Y2AlSn2 [Immm, orthorhombic] was studied in r²SCAN, where its calculated fundamental gap including spin–orbit effects equals 0.00 eV.
BaIr2GaP [I4mm, tetragonal] was studied in HSE06, where its calculated fundamental gap including spin–orbit effects equals 0.00 eV.
Within r²SCAN, K2PdPuO6 [I4/mmm] is found to have a calculated fundamental gap including spin–orbit effects of 0.00 eV.
A random solid solution of CuSc0.1Ga0.9O2 [R-3m, rhombohedral] was studied in HSE06, where its calculated fundamental gap including spin–orbit effects equals 2.55 eV, its lowest direct bandgap Eg^dir at the computed k-points equals 3.97 eV and its calculated band gap bowing parameter equals 0.61 eV.
Within r²SCAN, Ti4Ir2In5 [P2/m, monoclinic] is found to have a calculated fundamental gap including spin–orbit effects of 0.00 eV.
A random solid solution of Hf0.486Zr0.514S2 [P-3m1, trigonal] was studied in HSE06, where its calculated fundamental gap including spin–orbit effects equals 1.73 eV, its lowest direct bandgap Eg^dir at the computed k-points equals 2.61 eV and its calculated band gap bowing parameter equals 0.11 eV.
In experiments on PbMo6Se8 (R-3), the band gap is 0 eV (Chevrel phase, a metal, no gap). Chevrel-phase PbMo6Se8 was studied in HSE06, where its calculated fundamental gap including spin–orbit effects equals 0.00 eV.
Within r²SCAN, Au8Zn2Sn [C2/m] is found to have a calculated fundamental gap including spin–orbit effects of 0.00 eV.
TiTaMnCo [P4mm, tetragonal] was studied in r²SCAN, where its calculated fundamental gap including spin–orbit effects equals 0.00 eV.
ScPd2Bi [Fm-3m, cubic] was studied in r²SCAN, where its calculated fundamental gap including spin–orbit effects equals 0.00 eV.
Within r²SCAN, LiMnTeO6 [P312, trigonal] is found to have a calculated fundamental gap including spin–orbit effects of 0.00 eV.
ZnZrTe2 [Amm2, orthorhombic] was studied in HSE06, where its calculated fundamental gap including spin–orbit effects equals 0.00 eV.
A random alloy of AlSb0.636P0.364 [F-43m] was studied in HSE06, where its calculated fundamental gap including spin–orbit effects equals 1.52 eV and its calculated band gap bowing parameter equals 1.40 eV.
AcRePO [P4/nmm, tetragonal] was studied in r²SCAN, where its calculated fundamental gap including spin–orbit effects equals 0.00 eV.
Ca4ZrTi3Si4O20 [P-1] was studied in HSE06, where its calculated fundamental gap including spin–orbit effects equals 4.85 eV.
Within r²SCAN, ScRhAuZn [F-43m] is found to have a calculated fundamental gap including spin–orbit effects of 0.00 eV.